## BaAgScSeS2 [Cmcm]
r²SCAN results
static dielectric constant: 28

## AgB4O6F [C2]
r²SCAN results
energy above hull: 1 meV/atom
cohesive energy: 6.14 eV/atom
density: 3.19 g/cm³

## MgZn2Te3 [Cc], point defect H_i
r²SCAN+rVV10 with HSE06 band edges results
transition level above valence band (+1/-1): 1.05 eV
transition level below conduction band (+1/-1): 1.53 eV

## Zr2Se2S [Immm]
r²SCAN results
formation energy: -1.6 eV/atom

## Ti3Ni4Bi2Sb2 [I-42m]
r²SCAN results
rms displacement at 298 K (Ti, c): 0.071 Å
rms displacement at 298 K (Ti, perpendicular to c): 0.069 Å
rms displacement at 298 K (Ni, c): 0.072 Å
rms displacement at 298 K (Ni, perpendicular to c): 0.072 Å
rms displacement at 298 K (Bi, c): 0.064 Å
rms displacement at 298 K (Bi, perpendicular to c): 0.078 Å

## ordered ZnGeP1.5Sb0.5 [C2], under uniaxial strain of -3.6% in the [010] direction, other dimensions fixed
DFT-LDA results
calculated band gap: 0.6 eV

## Co3Pd2Ge3 [P3m1], on the lattice of Co3Pd2Ni3
HSE03 results
calculated band gap: 0.0 eV

## Ga2Al4N3P3 [Cm], (100) plane strained biaxially by -2%
HSE results
longest distance from Al to its first shell of neighbours: 1.975 Å
strain normal to the (100) plane: 1.448 %

## TaV4W3 [Pmmm]
r²SCAN results
plasma frequency: 6.54 eV
rms Fermi velocity: 4.85 ×10⁵ m/s
resistivity times mean free path: 6.17 ×10⁻¹⁶ Ω m²
lowest plasma frequency: 5.60 eV
highest plasma frequency: 7.41 eV
resistivity times mean free path along best axis: 4.71 ×10⁻¹⁶ Ω m²

## RbCeIn2Br6 [R3]
HSE results
sizes of the largest moments within atomic spheres (Ce): 0.99 μB

## CdSb2 [Pna21]
r²SCAN results
shear modulus: 17 GPa
Young's modulus: 44 GPa

## glassy hafnium aluminum oxynitride (Hf0.51Al0.49O1.411N0.23)
r²SCAN+rVV10 results
remark: a learned potential made the glass
harmonic heat capacity (100 K): 0.128 J/(g K)
harmonic heat capacity (150 K): 0.203 J/(g K)
harmonic heat capacity (200 K): 0.267 J/(g K)
harmonic heat capacity (250 K): 0.318 J/(g K)
harmonic heat capacity (300 K): 0.356 J/(g K)
harmonic heat capacity (400 K): 0.408 J/(g K)

## Rb2ZnSnBr6 [R-3]
r²SCAN+rVV10 results
energy above hull: 61 meV/atom
cohesive energy: 2.90 eV/atom
density: 4.29 g/cm³
formation energy with spin-orbit coupling: -1.328 eV/atom

## MoGaSb [I4mm]
GGA-PBEsol results
remark: without LO-TO splitting
highest zone-center phonon frequency: 238 cm-1

## YAg2ScSe4 [P2/m]
r²SCAN results
electron mass (along b): 0.85 m_e
electron mass (at 3° from the normal to the ab plane): 1.6 m_e
electron mass (at 3° from a): 2.4 m_e

## Rh6Zn5B [Immm]
r²SCAN results
volume: 13 Å³/atom

## Ti6RhGe2 [P-62m]
r²SCAN results
plasma frequency: 2.29 eV
rms Fermi velocity: 2.45 ×10⁵ m/s
resistivity times mean free path: 25.1 ×10⁻¹⁶ Ω m²
lowest plasma frequency: 1.74 eV
highest plasma frequency: 3.12 eV
resistivity times mean free path along best axis: 14.6 ×10⁻¹⁶ Ω m²

## AuP10 [P-1], (100) slab, top layer 2 P, then 2 P and AuP
r²SCAN+rVV10 results
surface energy: 0.3 J/m2

## baddeleyite-type NbON [P21/c]
r²SCAN results
energy above hull: 0.0 meV/atom
cohesive energy: 6.68 eV/atom
density: 6.35 g/cm³

## ZnAlBO4 [Pnma], (010) slab
GGA-PBEsol results
surface ionization energy: 5.8 eV

## NdOsSi3 [I4mm]
r²SCAN results
shear modulus: 68.6 GPa
Young's modulus: 175 GPa
Poisson ratio: 0.27
density: 7.78 g/cm³
hydrostatic bulk modulus: 129 GPa
universal anisotropy index: 0.02

## Y2MgN [P63/mmc]
r²SCAN results
field gradient Vzz (N): 0.34 ×10²¹ V/m²
field gradient's asymmetry (N): 0.00
quadrupole coupling size (N): 0.166 MHz
highest NQR line (N): 0.125 MHz

## Bi6FeTi4O18 [Fmm2]
r²SCAN+U results
mean electron effective mass: 0.86 m_e

## cubic Cu2O(111) covered by rhombohedral Al4C3(0001)
r²SCAN+rVV10 results
work of separation: 1.67 J/m²
shortest distance across: 1.84 Å
interface dipole: -0.900 eV

## HfCo2Ag [P4/mmm]
GGA-PBEsol results
net magnetic moment: 0.2 μB/atom

## SeOCl2 [P21/m], at 0.5 GPa
HSE06+D3(BJ) results
onset of strong absorption (10 per μm): 4.474 eV
reflectance at 589 nm: 11.86 %
refractive index at 589 nm: 2.050
extinction coefficient at 589 nm: 0.000
refractive index at 193 nm: 1.501
extinction coefficient at 193 nm: 1.125

## Pb2AlSnS5 [Cmc21]
r²SCAN results
mean Bader charge (Pb): 1.10 e
mean Bader charge (Al): 2.33 e
mean Bader charge (Sn): 1.35 e
mean Bader charge (S): -1.18 e

## Zr9Mo4Pd [P63/mmc]
r²SCAN results
states at the Fermi level: 1.01 per eV per atom

## glassy S0.37Ge0.33Se0.3
r²SCAN+rVV10 results
remark: a learned potential made the glass
harmonic heat capacity (500 K): 0.404 J/(g K)
harmonic heat capacity (600 K): 0.408 J/(g K)

## Cu2(NO3)4·5H2O [C2/c]
r²SCAN+rVV10 shifted to the HSE06 gap results
refractive index at long wavelengths: 1.62
electronic permittivity: 2.61
refractive index at 589 nm: 1.63
birefringence at long wavelengths: 0.276
birefringence at 589 nm: 0.293
Abbe number: 47

## wurtzite gallium nitride [P63mc], S_N–Sc_Ga
HSE results
binding energy (positive if they attract) (Fermi level at the valence band's top): 0.02 eV
binding energy (positive if they attract) (Fermi level at mid-gap): 0.02 eV
binding energy (positive if they attract) (Fermi level at the conduction band's bottom): 0.02 eV
binding energy (positive if they attract) (between neutral defects): 0.02 eV

## Pt2Ag4Au5 [C2/m]
r²SCAN results
mean Bader basin volume (Pt): 17.4 Å³
mean Bader basin volume (Ag): 15.4 Å³
mean Bader basin volume (Au): 17.9 Å³